First-principles data

Hf3TiV8 [Cm]
functional: r2SCAN
energy above the convex hull: 56 meV per atom
cohesive energy: 5.04 eV atom⁻¹
density of states at the Fermi energy: 1.43 per eV per atom
bare Sommerfeld coefficient: 40.6 mJ/(mol K²)
density ρ: 8.43 g/cc
formation energy E_f calculated with spin–orbit coupling (SOC): 0.047 eV atom⁻¹

Mo4BeB3 [Pmm2]
functional: r2SCAN
energy above the convex hull: 9 meV per atom
cohesive energy: 6.08 eV atom⁻¹
density of states at the Fermi energy: 0.40 per eV per atom
bare Sommerfeld coefficient: 7.52 mJ/(mol K²)
density ρ: 8.38 g/cc

Gd3In5 [Cmcm]
functional: r2SCAN
energy above the convex hull: 0.0 meV per atom
cohesive energy: 3.60 eV atom⁻¹
density of states at the Fermi energy: 0.53 per eV per atom
bare Sommerfeld coefficient: 10.08 mJ/(mol K²)
density ρ: 8.24 g/cc

Ba3NpNb2O9 [P-3m1]
functional: r2SCAN
energy above the convex hull: 39 meV per atom
cohesive energy: 6.44 eV atom⁻¹
density of states at the Fermi energy: 0.29 per eV per atom
bare Sommerfeld coefficient: 10.3 mJ/(mol K²)
density ρ: 7.25 g/cc
formation energy E_f calculated with spin–orbit coupling (SOC): -3.180 eV atom⁻¹

Sr2IrAu3Ge4 [P-4m2]
functional: r2SCAN
energy above the convex hull: 73 meV per atom
cohesive energy: 4.14 eV atom⁻¹
density of states at the Fermi energy: 0.48 per eV per atom
bare Sommerfeld coefficient: 11.4 mJ/(mol K²)
density ρ: 9.96 g/cc
formation energy E_f calculated with spin–orbit coupling (SOC): -0.506 eV atom⁻¹

Ag4Au5Ga [P-1]
functional: r2SCAN
energy above the convex hull: 31 meV per atom
cohesive energy: 3.22 eV atom⁻¹
density of states at the Fermi energy: 0.27 per eV per atom
bare Sommerfeld coefficient: 6.3 mJ/(mol K²)
density ρ: 14.31 g/cc
formation energy E_f calculated with spin–orbit coupling (SOC): -0.074 eV atom⁻¹

ScMg2Zr [P4/mmm]
functional: r2SCAN
energy above the convex hull: 84 meV per atom
cohesive energy: 3.26 eV atom⁻¹
density of states at the Fermi energy: 0.86 per eV per atom
bare Sommerfeld coefficient: 8.08 mJ/(mol K²)
density ρ: 3.41 g/cc

Ta2Te3 [P21/m]
functional: r2SCAN+rVV10
energy above the convex hull: 60 meV per atom
cohesive energy: 5.20 eV atom⁻¹
density of states at the Fermi energy: 0.31 per eV per atom
bare Sommerfeld coefficient: 3.60 mJ/(mol K²)
density ρ: 9.42 g/cc
formation energy E_f calculated with spin–orbit coupling (SOC): -0.355 eV atom⁻¹

Eu2VO4 [C2/m]
functional: r2SCAN+U
energy above the convex hull: 0.0 meV per atom
density of states at the Fermi energy: 1.09 per eV per atom
bare Sommerfeld coefficient: 18.06 mJ/(mol K²)
density ρ: 7.70 g/cc

Co3Rh [Pmm2]
functional: r2SCAN
energy above the convex hull: 45 meV per atom
cohesive energy: 4.88 eV atom⁻¹
density of states at the Fermi energy: 0.65 per eV per atom
bare Sommerfeld coefficient: 6.16 mJ/(mol K²)
density ρ: 9.85 g/cc

DySe [Fm-3m]
functional: r2SCAN
energy above the convex hull: 0.0 meV per atom
density of states at the Fermi energy: 0.47 per eV per atom
bare Sommerfeld coefficient: 2.20 mJ/(mol K²)
density ρ: 8.52 g/cc

CaScCu2Ga2 [P-3m1]
functional: r2SCAN
energy above the convex hull: 0.0 meV per atom
cohesive energy: 3.76 eV atom⁻¹
density of states at the Fermi energy: 0.38 per eV per atom
bare Sommerfeld coefficient: 5.34 mJ/(mol K²)
density ρ: 5.26 g/cc

La2Ni15Al2 [R-3m]
functional: r2SCAN
energy above the convex hull: 79 meV per atom
cohesive energy: 4.71 eV atom⁻¹
density of states at the Fermi energy: 0.85 per eV per atom
bare Sommerfeld coefficient: 38.2 mJ/(mol K²)
density ρ: 8.11 g/cc

V6WMn2 [C2/m]
functional: r2SCAN
energy above the convex hull: 63 meV per atom
cohesive energy: 4.78 eV atom⁻¹
density of states at the Fermi energy: 0.74 per eV per atom
bare Sommerfeld coefficient: 15.75 mJ/(mol K²)
density ρ: 8.63 g/cc
formation energy E_f calculated with spin–orbit coupling (SOC): -0.057 eV atom⁻¹

La3Zn3Al8 [Immm]
functional: r2SCAN
energy above the convex hull: 87 meV per atom
cohesive energy: 3.61 eV atom⁻¹
density of states at the Fermi energy: 0.39 per eV per atom
bare Sommerfeld coefficient: 12.9 mJ/(mol K²)
density ρ: 4.77 g/cc

ScIrGa4Al [P4/mmm]
functional: r2SCAN
energy above the convex hull: 64 meV per atom
cohesive energy: 4.28 eV atom⁻¹
density of states at the Fermi energy: 0.29 per eV per atom
bare Sommerfeld coefficient: 4.76 mJ/(mol K²)
density ρ: 7.59 g/cc
formation energy E_f calculated with spin–orbit coupling (SOC): -0.542 eV atom⁻¹

YRh4GaSn2 [R-3m]
functional: r2SCAN
energy above the convex hull: 67 meV per atom
cohesive energy: 5.08 eV atom⁻¹
density of states at the Fermi energy: 0.53 per eV per atom
bare Sommerfeld coefficient: 10.00 mJ/(mol K²)
density ρ: 9.82 g/cc
formation energy E_f calculated with spin–orbit coupling (SOC): -0.675 eV atom⁻¹

MnTa4S10 [R3m]
functional: r2SCAN+rVV10
energy above the convex hull: 48 meV per atom
cohesive energy: 5.60 eV atom⁻¹
density of states at the Fermi energy: 0.48 per eV per atom
bare Sommerfeld coefficient: 17.1 mJ/(mol K²)
density ρ: 6.32 g/cc
formation energy E_f calculated with spin–orbit coupling (SOC): -1.090 eV atom⁻¹

AlTi4N2S [P-6m2]
functional: r2SCAN
energy above the convex hull: 56 meV per atom
cohesive energy: 5.86 eV atom⁻¹
density of states at the Fermi energy: 0.54 per eV per atom
bare Sommerfeld coefficient: 10.16 mJ/(mol K²)
density ρ: 4.58 g/cc

Hf2ZrZn3 [P4/mmm]
functional: r2SCAN
energy above the convex hull: 22 meV per atom
cohesive energy: 4.07 eV atom⁻¹
density of states at the Fermi energy: 0.19 per eV per atom
bare Sommerfeld coefficient: 2.64 mJ/(mol K²)
density ρ: 9.98 g/cc
formation energy E_f calculated with spin–orbit coupling (SOC): -0.267 eV atom⁻¹

LaY2Si4 [Immm]
functional: r2SCAN
energy above the convex hull: 0.0 meV per atom
cohesive energy: 5.24 eV atom⁻¹
density of states at the Fermi energy: 0.35 per eV per atom
bare Sommerfeld coefficient: 5.88 mJ/(mol K²)
density ρ: 4.71 g/cc

Ti6WRh5 [Cmmm]
functional: r2SCAN
energy above the convex hull: 8 meV per atom
cohesive energy: 5.98 eV atom⁻¹
density of states at the Fermi energy: 0.92 per eV per atom
bare Sommerfeld coefficient: 26.0 mJ/(mol K²)
density ρ: 9.18 g/cc
formation energy E_f calculated with spin–orbit coupling (SOC): -0.705 eV atom⁻¹

Sc2FeRu2Rh3B2 [Pbam]
functional: r2SCAN
energy above the convex hull: 21 meV per atom
cohesive energy: 6.10 eV atom⁻¹
density of states at the Fermi energy: 0.35 per eV per atom
bare Sommerfeld coefficient: 8.3 mJ/(mol K²)
density ρ: 8.65 g/cc

TiO [P-6m2]
functional: r2SCAN+U
energy above the convex hull: 96 meV per atom
density of states at the Fermi energy: 0.015 per eV per atom
bare Sommerfeld coefficient: 0.08 mJ/(mol K²)
density ρ: 5.48 g/cc
measured: TiO (NaCl structure, Fm-3m): density = 4.93 g/cm³ (about 16% of lattice sites vacant)